DFT results

Q: What does the study of a defect (r²SCAN, against HSE06's band edges) give for Hf substituting for Ta (Hf_Ta) in rhombohedral Ag₃SeTaTe₃ (R3m)?
A: The defect formation energy for a midgap Fermi level, minimized over the allowed atomic chemical potentials is 0.34 eV.

Q: What does the study of a defect (r²SCAN, against HSE06's band edges, with one trapped carrier's self-interaction removed) give for the Li interstitial (Liᵢ) in weberite-type La₃O₇Ta?
A: The defect formation energy for a midgap Fermi level, minimized over the allowed atomic chemical potentials is -1.30 eV and the interstitial formation energy at mid-gap (elemental reference) is -1.89 eV.

Q: What does the study of a defect (r²SCAN, against HSE06's band edges) give for Sb substituting for Te (Sb_Te) in tetragonal SiTe₂ (I4̄2d)?
A: The defect formation energy for a midgap Fermi level, minimized over the allowed atomic chemical potentials is 1.47 eV.

Q: What does the study of a defect (r²SCAN+rVV10, against HSE06's band edges) give for the P interstitial (Pᵢ) in tetragonal cadmium zinc tin antimonide (CdZnSn₂Sb₄) (I4̄)?
A: The defect formation energy for a midgap Fermi level, minimized over the allowed atomic chemical potentials is 2.53 eV and the interstitial formation energy at mid-gap (elemental reference) is 2.16 eV.

Task: estimate the the study of a defect (r²SCAN, against HSE06's band edges) result for interstitial Cl in perovskite YGaO3 (Pnma).
Answer: defect formation energy for a midgap Fermi level, minimized over the allowed atomic chemical potentials 7.78 eV and interstitial formation energy at mid-gap (elemental reference) 6.58 eV

Task: estimate the the study of a defect (r²SCAN, against HSE06's band edges) result for interstitial H in Mg2Se3S (R-3).
Answer: defect formation energy for a midgap Fermi level, minimized over the allowed atomic chemical potentials 1.22 eV

Q: What does the study of a defect (r²SCAN, against HSE06's band edges) give for the Na interstitial (Naᵢ) in tetragonal silver mercury gallium sulfide (AgHg₂GaS₄) (I4̄2m)?
A: The defect formation energy for a midgap Fermi level, minimized over the allowed atomic chemical potentials is 0.50 eV and the interstitial formation energy at mid-gap (elemental reference) is -1.50 eV.

Q: What does the study of a defect (r²SCAN+rVV10, against HSE06's band edges) give for Bi on Te's site in Mg2TeSe (R3m)?
A: The defect formation energy for a midgap Fermi level, minimized over the allowed atomic chemical potentials is 1.33 eV.